DFT results

DFT-r2SCAN run on CaAgP [Pnma, No. 62], 600 K finished: median phonon mean free path for heat conduction = 12 nm, median group velocity vg of the heat carriers = 2.3 km s⁻¹, τ_median of heat-conducting phonons = 5.2 ps
r²SCAN+D3(BJ)-ATM run on Ta2SnO6 [C2/c], +2% uniaxial strain along [010] finished: strain energy Es = 2.520 meV atom⁻¹, uniaxial stress (tension positive) = 3.192 GPa
r²SCAN + SOC run on Ta4FeGa [P4/mcc, No. 124] finished: orbital moment of Ta for c-axis magnetisation = 0.000 Bohr magnetons, orbital moment of Fe for c-axis magnetisation = 0.101 Bohr magnetons, orbital moment of Fe for a-axis magnetisation = 0.032 Bohr magnetons
DFT-r2SCAN run on PtCd [P4/mmm] finished: E_form = -0.40 eV per atom
HSE06 + SOC run on IrP3O9 [P-1, No. 2], hole carriers (remark: The holes are so heavy that they may hop rather than move in bands, which the calculation assumes) finished: Seebeck coefficient at 300 K and a carrier concentration of 1e+18 cm⁻³ = 727 μV/K, Seebeck coefficient at 300 K and a carrier concentration of 1e+19 cm⁻³ = 528 μV/K, Seebeck coefficient at 300 K and a carrier concentration of 1e+20 cm⁻³ = 330 μV/K, Seebeck coefficient at 300 K and a carrier concentration of 1e+21 cm⁻³ = 130 μV/K
DFT-HSE06 run on Y2Pt [Pnma], (001) surface, 8.7 Å film finished: work function Φ = 2.72 eV
DFT-HSE06 run on SnC2N2O2 [P-1, No. 2] (remark: doubtful: it includes the strain energy of another functional's geometry) finished: E_form = -0.45 eV per atom
r²SCAN+U+rVV10 shifted to the HSE06 gap run on MnVI4 [P2/m, No. 10] finished: refractive index in the long-wavelength limit = 2.18, high-frequency dielectric constant = 4.74, n at 589 nm = 2.27, long-wavelength birefringence = 0.071, Δn at 589 nm = 0.087, Abbe coefficient = 18
DFT-r2SCAN run on MgMn3Te4 [P-43m, No. 215] (remark: not the ground state) finished: hole conductivity effective mass (directional harmonic mean) = 0.294 m_0, largest local magnetic moment (spin contribution) = 4.462 Bohr magnetons
DFT-r2SCAN run on ordered Pt3Ga0.5Al0.5 [P4/mmm, No. 123] finished: electronic density of states at the Fermi level N(EF) = 0.68 per eV per atom
BEEF-vdW run on VPtAl [F-43m, No. 216] finished: computed band gap = 0.00 eV
SevenNet-l3i5+D3(BJ) (machine-learned potential) run on SiGeS2Se2 [Imma, No. 74] (remark: doubtful: it relaxed to a cell whose proportions differ from the given one's by over 8%) finished: E_form = -0.44 eV per atom
DFT-r2SCAN run on Pd4AgAu [Cmmm, No. 65] finished: density of states at the Fermi level with spin-orbit coupling = 0.93 per eV per atom
r²SCAN+rVV10 run on Cu2ZnSiTe2S2 [P1], (102) surface finished: depth of the valence band maximum below the vacuum level in semilocal DFT = 5.22 eV, surface electron affinity χ from a semilocal functional = 3.67 eV
DFT-r2SCAN run on Sc3US6 [P21/m] finished: E_form = -2.13 eV per atom
r²SCAN+rVV10 run on BaXeF8 [P422, No. 89] finished: net magnetic moment μ = 0.00 μ_B/atom
DFT-r2SCAN run on ordered Ba0.125Sr0.375Ca0.5 [Immm, No. 71] finished: average net Bader charge per Ba atom = 0.05 e, average net Bader charge per Sr atom = 0.45 e, average net Bader charge per Ca atom = -0.35 e
r²SCAN + SOC run on C10H7FN2O2 [P21, No. 4] finished: spin splitting of the valence band = 0.00 meV, SOC-induced conduction-band spin splitting = 0.00 meV
DFT-r2SCAN run on Ti5CdB8 [P-6m2, No. 187] finished: net magnetic moment μ = 0.00 μ_B/atom
optPBE-vdW run on ordered InTe0.5Se0.5 [P-6m2, No. 187] finished: lowest ω_opt(Γ) (< 0 if imaginary) = 10.96 cm-1
r²SCAN+U run on Ba2YCr2F11 [P32, No. 145] finished: mean Bader atomic volume of barium = 23.3 Å^3, mean Bader atomic volume of yttrium = 12.1 Å^3, mean Bader atomic volume of chromium = 11.1 Å^3, mean Bader atomic volume of fluorine = 14.0 Å^3
DFT-r2SCAN run on HoV6Sn6 [P6/mmm, No. 191] finished: Ho 5d contribution to N(EF) in states per eV per Ho atom = 0.14, V 3d contribution to N(EF) in states per eV per V atom = 0.51, Sn 5s contribution to N(EF) in states per eV per Sn atom = 0.010, Sn 5p contribution to N(EF) in states per eV per Sn atom = 0.088
DFT-r2SCAN run on CaCuGeO4·H2O [P21/c, No. 14] finished: shear modulus of elasticity = 43.1 GPa, Young's modulus E = 111 GPa, ν = 0.28, crystal density = 3.86 g/cc, bulk modulus of elasticity = 83.6 GPa, universal anisotropy index A^U = 0.40
DFT-r2SCAN run on ScRuSbO6 [P42nm, No. 102] finished: bulk modulus B = 218 GPa
DFT-HSE06 run on Mg3CuAg2 [P4/mmm, No. 123] (remark: without LO-TO splitting) finished: top zone-centre optical mode = 249 cm-1
DFT-r2SCAN run on Ca4AgZn3 [Pmm2, No. 25] finished: E_form = -0.26 eV per atom
DFT-r2SCAN run on K2SeS2O6 [P21/c, No. 14] finished: E_form = -1.58 eV per atom
DFT-r2SCAN run on NiP4 [C2/m] finished: Drude plasma energy ħΩ_p = 5.16 eV, Fermi-surface rms average of vF = 5.53 ×10⁵ m/s, ρ0λ product = 10.9 ×10⁻¹⁶ Ω m², smallest principal plasma frequency = 4.08 eV, maximum plasma frequency = 5.66 eV, product of bulk resistivity and mean free path (ρ0λ) along the optimal axis = 9.32 ×10⁻¹⁶ Ω m²
the study of adsorption in HSE06+D4 (starting from r²SCAN's structures) run on (210)-oriented ZrPdAu surface [Pnma, No. 62] finished: H adsorption energy (HSE06+D4) = -0.66 eV, energy of adsorption of OH from the D4-corrected HSE06 hybrid functional = -1.54 eV, ΔΔE_ads(H − OH) with the D4-corrected HSE06 hybrid functional = 0.88 eV
DFT-r2SCAN run on Ca2MgAu4Sn3 [P-4m2] finished: average net Bader charge per Ca atom = 1.46 e, average net Bader charge per Mg atom = 1.55 e, average net Bader charge per Au atom = -1.26 e, average net Bader charge per Sn atom = 0.19 e
r²SCAN+rVV10 run on KAgSe [P63/mmc, No. 194] finished: electron effective mass for density of states calculations = 0.13 m_0, effective density of states in the conduction band at 300 K = 1.1e+18 cm^-3, spacing of the two lowest CBs = 0.87 eV, hole effective mass = 0.41 m_0, valence-band density-of-states effective mass = 1.1 m_0, 300 K effective density of valence-band states NV = 2.7e+19 cm^-3
r²SCAN with HSE06 band edges run on Ca2ZrO4 [Pbam], La on Ca's site, in the growth that favours it most (remark: further charges may be stable) finished: energy of formation for net charge +1 with the electron chemical potential at the VBM = -3.97 eV, energy of formation for net charge 0 with the electron chemical potential at the VBM = 0.85 eV, energy of formation for net charge -1 with the electron chemical potential at the VBM = 6.40 eV